amorphous Ga2O3, Sb on Ga's site, mean over sites | DFT-HSE06 (remark: this method failed its lab check; a learned potential made the glass) | (2+/1+) charge transition level above the VBM: 2.99 eV | (2+/1+) charge transition level below the CBM: 0.76 eV | (1+/0) charge transition level above the VBM: 2.25 eV | (1+/0) charge transition level below the CBM: 1.50 eV | (2+/0) charge transition level above the VBM: 2.62 eV | (2+/0) charge transition level below the CBM: 1.13 eV
RbSn2(PO4)3 (R-3), Cl replacing O, 18f (0.09, 0.86, 0.7) | r2SCAN with HSE06 band edges | (1+/1-) charge transition level above the VBM: 4.56 eV | (1+/1-) charge transition level below the CBM: 1.14 eV
amorphous ZnSnO3, C on O's site, mean over sites | DFT-HSE06 (remark: this method failed its lab check; a learned potential made the glass; often metastable) | (0/1-) charge transition level above the VBM: 3.18 eV | (0/1-) charge transition level below the CBM: -0.68 eV | (1-/2-) charge transition level above the VBM: 2.58 eV | (1-/2-) charge transition level below the CBM: -0.08 eV | (2+/0) charge transition level above the VBM: 2.89 eV | (2+/0) charge transition level below the CBM: -0.39 eV
Zn3O(SO4)2 (P21/m), interstitial H | DFT-HSE06 | (1+/1-) charge transition level above the VBM: 3.99 eV | (1+/1-) charge transition level below the CBM: 1.63 eV
ordered ZnSe0.25S0.75 (P-43m), S antisite on the Zn site | DFT-HSE06 | (1-/2-) charge transition level above the VBM: 1.90 eV | (1-/2-) charge transition level below the CBM: 1.16 eV
ZnAl2GeN4 (I-42m), Ni on Zn's site | r2SCAN with HSE06 band edges (remark: further charges may be stable) | (1+/0) charge transition level above the VBM: 1.43 eV | (1+/0) charge transition level below the CBM: 2.80 eV | (0/1-) charge transition level above the VBM: 3.47 eV | (0/1-) charge transition level below the CBM: 0.76 eV
hexagonal BN, N antisite on the B site paired with a missing B atom | DFT-HSE06 | (1+/0) charge transition level above the VBM: 1.85 eV | (1+/0) charge transition level below the CBM: 3.70 eV | (0/1-) charge transition level above the VBM: 3.33 eV | (0/1-) charge transition level below the CBM: 2.22 eV | (1-/2-) charge transition level above the VBM: 3.92 eV | (1-/2-) charge transition level below the CBM: 1.63 eV
V2O5 (C2/m), missing vanadium atom | r2SCAN+rVV10 with HSE06 band edges (remark: further charges may be stable) | (1+/1-) charge transition level above the VBM: 1.13 eV | (1+/1-) charge transition level below the CBM: 2.01 eV | (1-/2-) charge transition level above the VBM: 2.52 eV | (1-/2-) charge transition level below the CBM: 0.62 eV | (2-/5-) charge transition level above the VBM: 3.10 eV | (2-/5-) charge transition level below the CBM: 0.03 eV
Ag2Ga2Se3S (C2), S vacancy | r2SCAN with HSE06 band edges | (2+/0) charge transition level above the VBM: 0.52 eV | (2+/0) charge transition level below the CBM: 1.12 eV | (0/1-) charge transition level above the VBM: 1.44 eV | (0/1-) charge transition level below the CBM: 0.21 eV
Sn7GeO16 (Immm), Sb on Sn's site, site 2a at 0 0 0 | DFT-HSE06 | (1+/0) charge transition level above the VBM: 2.81 eV | (1+/0) charge transition level below the CBM: 0.02 eV
cubic Sc2O3 (Ia-3), vacancy of Sc next to interstitial H | PBE0 (remark: the host may rearrange around v_Sc–H_i(+1)) | (1+/0) charge transition level above the VBM: 1.85 eV
alpha-quartz GeO2 (P3121), Hf replacing Ge paired with a missing Ge atom | DFT-HSE06 (remark: the host may rearrange around Hf_Ge–v_Ge(+1)) | (1+/0) charge transition level above the VBM: 0.38 eV | (1+/0) charge transition level below the CBM: 5.09 eV
2H-SnS2 (P-3m1), S vacancy | DD-RSH-CAM (remark: further charges may be stable) | (2+/1+) charge transition level above the VBM: 1.51 eV | (2+/1+) charge transition level below the CBM: 1.18 eV | (1+/0) charge transition level above the VBM: 1.54 eV | (1+/0) charge transition level below the CBM: 1.15 eV
beta-Si3N4 (P63/m), B on N's site, site 2c at 1/3 2/3 0.25 | DD-RSH-CAM | (2+/1+) charge transition level above the VBM: 0.94 eV | (2+/1+) charge transition level below the CBM: 5.98 eV | (1+/0) charge transition level above the VBM: 1.49 eV | (1+/0) charge transition level below the CBM: 5.42 eV | (0/1-) charge transition level above the VBM: 4.39 eV | (0/1-) charge transition level below the CBM: 2.53 eV
stannite-type Cu2HgSiTe4, Cu antisite on the Hg site | r2SCAN+rVV10 with HSE06 band edges | (0/1-) charge transition level above the VBM: 0.02 eV | (0/1-) charge transition level below the CBM: 0.82 eV
monoclinic ZnWO4, C replacing O, 4g site at (0.28, 0.39, 0.06) | r2SCAN with HSE06 band edges (remark: further charges may be stable) | (1-/2-) charge transition level above the VBM: 3.07 eV | (1-/2-) charge transition level below the CBM: 1.32 eV
AgGa3As2Se2 (P-4m2), F replacing Se | r2SCAN with HSE06 band edges | (1+/1-) charge transition level above the VBM: 0.47 eV | (1+/1-) charge transition level below the CBM: 0.47 eV
Ba2TiS4 (P21/m), missing S atom, Wyckoff position 4f (-0.01, 0.01, 0.72) | DFT-HSE06 (remark: further charges may be stable) | (2+/1+) charge transition level above the VBM: 1.51 eV | (2+/1+) charge transition level below the CBM: 1.79 eV | (1+/0) charge transition level above the VBM: 2.60 eV | (1+/0) charge transition level below the CBM: 0.70 eV
zinc-blende GaN (F-43m), Mg on Ga's site | DD-RSH-CAM (remark: further charges may be stable) | (0/1-) charge transition level above the VBM: 0.64 eV | (0/1-) charge transition level below the CBM: 2.78 eV; vs expt.: GaN (P63mc): defect level above the valence band 160 meV (for Mg, acceptor), defect level below the conduction band 0.597 eV (for Mg, trap from generic Mg-related defect, not the shallow acceptor)
Y4C7 (P21/c), N replacing C, on the 2a site, fractional coordinates 0, 0, 0 | DFT-HSE06 | (1+/0) charge transition level above the VBM: 0.32 eV | (1+/0) charge transition level below the CBM: 0.00 eV
cubic Y2O3 (Ia-3), Ge on Y's site | DFT-HSE06 (remark: some electrons of Ge_Y(-2) may be the host's own) | (1-/2-) charge transition level above the VBM: 5.15 eV | (1-/2-) charge transition level below the CBM: 0.51 eV
CaAl2O4 (P21/c), interstitial Al | r2SCAN with HSE06 band edges (remark: further charges may be stable) | (3+/1+) charge transition level above the VBM: 4.65 eV | (3+/1+) charge transition level below the CBM: 1.61 eV
Al40O60 glass, Ge replacing Al, average over sites | DFT-HSE06 (remark: this method failed its lab check; a learned potential made the glass) | (1+/0) charge transition level above the VBM: 3.85 eV | (1+/0) charge transition level below the CBM: 1.61 eV | (0/1-) charge transition level above the VBM: 3.03 eV | (0/1-) charge transition level below the CBM: 2.43 eV | (1+/1-) charge transition level above the VBM: 3.44 eV | (1+/1-) charge transition level below the CBM: 2.02 eV
La4Zr3O12 (P1), La interstitial | r2SCAN with HSE06 band edges | (3+/2+) charge transition level above the VBM: 4.12 eV | (3+/2+) charge transition level below the CBM: 1.35 eV | (2+/1+) charge transition level above the VBM: 4.36 eV | (2+/1+) charge transition level below the CBM: 1.11 eV